First-principles data

We ran r²SCAN on V$_3$WCr$_4$ (P4/mmm) and found that its Bader partial charge averaged over V sites is 0.49 e, its Bader partial charge averaged over W sites is -0.41 e and its Bader partial charge averaged over Cr sites is -0.27 e. We ran r2SCAN + spin-orbit coupling on hole transport in K$_2$PtTe$_2$ (Immm) (remark: The undoped crystal's own electrons and holes change the coefficient by 10 μV/K or more up to 10¹⁹ per cm³ at 900 K, and the second set's often at heavier doping and lower temperature too. Those values, of which some even have their sign reversed, hang on the gap, and on giving electrons and holes the same relaxation time. r2SCAN usually makes a gap too narrow. HSE06 gives these bands a gap of 1.39 eV) and found that its highest power factor normalised by the relaxation time at 300 K is 34 ×10¹⁰ W/(m K² s), its highest power factor normalised by the relaxation time at 600 K is 62 ×10¹⁰ W/(m K² s) and its highest power factor normalised by the relaxation time at 900 K is 75 ×10¹⁰ W/(m K² s). When BaLaPt$_2$ (P4/mmm) is calculated with r²SCAN, the Fermi-level DOS including spin-orbit effects is 0.47 per eV per atom. We ran GW (G₀W₀@r2SCAN) on Ba$_2$Sc$_2$O$_5$ (Pbam) and found that its calculated energy gap is 4.6 eV. When Co$_2$VSi$_3$ (P$\bar{4}$m2) is calculated with GGA-PBEsol, the lowest zone-center optical phonon frequency (negative if imaginary) is 215.6 cm^-1. When MgTiRhZn (P4mm) is calculated with r²SCAN, the plasma frequency ω$_p$ is 3.44 eV, the rms Fermi velocity ⟨v_F²⟩^(1/2) is 3.69 ×10⁵ m/s, the product of electrical resistivity ρ and carrier mean free path λ is 17.4 ×10⁻¹⁶ Ω m², the minimum unscreened plasma frequency is 2.99 eV, the maximum Drude plasma frequency is 4.20 eV and the ρλ product along the best axis is 15.1 ×10⁻¹⁶ Ω m². When GaSnSe2 (I4/mcm) is calculated with r2SCAN+rVV10, the electric field gradient V$_{zz}$ at Se is -9.26 ×10²¹ V/m² and the EFG asymmetry parameter η at the Se site is 0.59. We ran r2SCAN+rVV10 shifted to the HSE06 gap on C$_{20}$H$_{10}$F$_{10}$ (P$\bar{1}$) and found that its calculated E$_{onset}$ − E$_g$ is 0.01 eV, its optical absorption edge at 10 μm⁻¹ (direct transitions only) is 2.39 eV, its absorption coefficient at 589 nm from direct transitions is 0.00 per μm and its ideal solar cell efficiency for a 0.5 μm thick absorber with direct absorption only is 12.8 %. We ran PBEsol+DMFT at 600 K with a fixed double counting, paramagnetic on TiRe$_3$ (P6$_3$/mmc) and found that its DMFT bandgap E$_g$ in the PM phase is 0.0 eV, its DMFT mass enhancement is 1.04, its Sommerfeld coefficient γ per formula unit from DMFT is 9.0 mJ/(mol K²), its DMFT instantaneous local magnetic moment is 1.574 μB and its long-lived local magnetic moment (DMFT) is 0.10 μB. When Mn$_4$GaGe$_3$ (R3) is calculated with r²SCAN, the DOS at the Fermi level is 0.56 per eV per atom. We ran PET-MAD-S 1.6 (machine-learned potential) on Nb3WMo4 (P4/mmm) and found that its second-order elastic constant C$_{44}$ is 60.08 GPa, its ν$_{VRH}$ is 0.304, its polycrystalline longitudinal sound velocity is 5.018 km s⁻¹, its isotropic aggregate V$_S$ is 2.662 km s⁻¹ and its Debye characteristic temperature from elastic data is 347.4 K. When YUSe$_4$ (C2/m) is calculated with r2SCAN+rVV10, the exfoliation energy is 15.1 meV Å⁻², the E$_{exf}$ per atom is 74 meV/atom and the E$_{exf}$ (lower-energy stacking) is 15.5 meV Å⁻². We ran r²SCAN on La2CoGa (Cmcm) and found that its enthalpy of formation is -0.2 eV/atom. When RbAuPo (Cmcm) is calculated with HSE, the calculated minimum direct band gap is 2.40 eV and the calculated E$_g$^SOC is 2.12 eV. When Ta$_2$Ru$_5$As (Pbam) is calculated with r²SCAN, the d$_{NN}$(Ru–As) is 2.51 angstrom and the d$_{NN}$(Ta–Ru) is 2.66 angstrom. We ran r2SCAN+U shifted to the HSE06 gap on rhombohedral CoZrF$_6$ and found that its n$_∞$ is 1.49, its ε$_∞$ is 2.21, its optical constant n at 589 nm is 1.50, its birefringence Δn at long wavelengths is 0.001, its birefringence value (Δn) at λ = 589 nm is 0.001 and its Abbe number is 62.